DFT results

r2SCAN+D3(BJ) run on ordered Hf0.5Ti0.5S3 in Pm finished: mean separation ⟨d⟩ between hafnium and its 8 closest neighbors = 2.599 Å, mean separation ⟨d⟩ between titanium and its 8 closest neighbors = 2.538 Å